Computed values

Ba2CrO4 (P21/c)
functional: r²SCAN+U
distance to the convex hull: 0.0 meV atom⁻¹
crystal density: 5.44 g/cm3

Zr2Sc3 (C2/c, no. 15)
functional: DFT-r2SCAN
average Bader volume of Sc: 15.6 Å³
average Bader volume of Zr: 36.6 Å³

Gd2Si2O7 (P-1), (010) surface, ending in O (out of 3 O) over O, 2 O (out of 3 O) and Si, from the bulk band edges
functional: DFT-r2SCAN
surface electron affinity χ: 3.10 eV

ZnTe (100) [F-43m] on a BiOBr (001) [P4/nmm] substrate
functional: r²SCAN+rVV10
work of separation: 0.193 J m⁻²
minimum interfacial distance: 3.40 Å
dipole potential step across the interface: 0.183 eV

BaRhB2O6 (R-3, no. 148)
functional: DFT-r2SCAN
C11: 229 GPa
C12: 81.5 GPa
C13: 87.7 GPa
C33: 113 GPa
C44: 31.2 GPa
C14: 19.5 GPa

NaGaBO3F (P-6, no. 174)
functional: DFT-HSE06
computed band-gap energy: 6.11 eV

W (100) [Pm-3n] on a SrO2 (001) [I4/mmm] substrate
functional: r²SCAN+rVV10
minimum interfacial distance: 1.99 Å
dipole potential step across the interface: 1.35 eV

TbWB4 (Pbam)
functional: DFT-r2SCAN
C44: 220 GPa
C55: 217 GPa
C66: 220 GPa

PSeCl (P21/m)
functional: optB88-vdW
lowest q = 0 optical phonon frequency ν_opt (minus sign if imaginary): -75.79 1/cm

WV2Si6 (C222, no. 21)
functional: PET-OMat-S (machine-learned potential)
enthalpy of formation: -0.43 eV per atom

AgZnNi2F8 (C2/m)
functional: r²SCAN+U and HSE06
static relative permittivity: 6.1

CrP2O7 (P21/c)
functional: r²SCAN+U
EFG V_zz (Cr): 8.70 ×10²¹ V/m²
Cr quadrupolar asymmetry parameter η_Q: 0.13
Cr quadrupolar coupling magnitude: 31.5 MHz
highest NQR transition frequency for Cr: 15.8 MHz

Zr2Co3Al (P63/mmc)
functional: DFT-r2SCAN
distance between the nearest cobalt and aluminum atoms: 2.46 Å
distance between the nearest zirconium and cobalt atoms: 2.81 Å

Sr2TeI2 (P-3m1, no. 164), at 300 K
functional: r²SCAN+rVV10
third- to second-order force ratio F_3/F_2 in percent at classical thermal displacements: 24
four-phonon scattering as a percentage of all scattering of heat-carrying phonons: 13
tunnelling contribution as a percentage of thermal conductivity: 3

CrY2N (C2/m, no. 12)
functional: MACE-MPA-0 (machine-learned potential)
highest Gamma-point phonon wavenumber of the calculated cell: 394.9 1/cm

Cu3O6S (P21, no. 4)
functional: r²SCAN+U
average volume per atom: 11.1 Å3/atom

TaV4W5 (P4/mmm)
functional: DFT-r2SCAN
absorption cross section per unit volume of a small sphere in water from 400 to 700 nm: 11 μm²/μm³
absorption cross section per unit volume of a small sphere in water from 700 to 1350 nm: 4.7 μm²/μm³

SnVO4 (Cmmm)
functional: r²SCAN+U
onset of opposite-spin states below the top of the valence band: 0.74 eV
absolute difference between majority- and minority-spin CBM energies: 0.82 eV

NbScSi2O8 (I-4m2, no. 119)
functional: DFT-r2SCAN
C11: 420 GPa
C12: 76.6 GPa
C13: 156 GPa
C33: 492 GPa
C44: 111 GPa
C66: 58.8 GPa

Sr4As2O (I4/mmm)
functional: r²SCAN+rVV10 and r²SCAN
mean LO phonon frequency ω_LO: 24 meV

BaNa2SiO4 (I-42m, no. 121)
functional: AFQMC on cohesion (with the RPA's size correction)
AFQMC atomization energy per atom: 5.19 eV per atom
relative correlation contribution to the cohesive energy: 33 %

Hf3Si on amorphous Al2O3
functional: DFT-r2SCAN
remark: a learned potential made the glass
work function of the separated electrode: 3.44 eV
unrelaxed work of separation: 2.95 J m⁻²

Heusler AlCo2Ta, +0.5% biaxial strain in the (001) plane
functional: EAM (force field)
average volume per atom: 13.7 Å3/atom

Mn2TiO6(10-10) (P-31m, no. 162), 16.5 Å film
functional: DFT-r2SCAN
remark: not the ground state
surface ionization potential (IP): 5.94 eV

TmTl (110) [Pm-3m]/ZnGeN2 (010) [Pna21] Schottky contact
functional: r²SCAN+rVV10 with HSE06 band edges
remark: this method failed a lab check: a barrier's change between two metals on one substrate; 4f levels left out
E_c − E_F at the interface: 1.31 eV
E_F − E_v at the interface: 1.96 eV

Ir2PbGa2 (P63/mmc)
functional: DFT-PBEsol
enthalpy of formation: -0.08 eV per atom

InBiK2O4 (P2/m, no. 10)
functional: DFT-r2SCAN
computed band-gap energy: 2.03 eV

NbCrSr2O6 (C2/m, no. 12), spins alternating (110) planes
functional: DFT-HSE06
magnetic moment per atom: 0.00 Bohr magnetons per atom

Sn3SrBa4O12 (Im-3m, no. 229), neutral tin interstitial, 40-atom cell, from the pure elements
functional: MACE-MPA-0 (machine-learned potential)
formation enthalpy: -1.02 eV

V2ZrO5 (C2/c, no. 15)
functional: r²SCAN+U
bulk modulus: 196 GPa

ordered In0.75Al0.25As (P-43m, no. 215), chromium substitutional on indium
functional: r²SCAN+rVV10 with HSE06 band edges
full width at half maximum of the emission band at 300 K for electron capture at charge +1: 0.25 eV

Eu3Ag2In9 (Immm)
functional: DFT-r2SCAN
average Bader volume of Eu: 22.3 Å³
average Bader volume of Ag: 23.3 Å³
average Bader volume of In: 27.1 Å³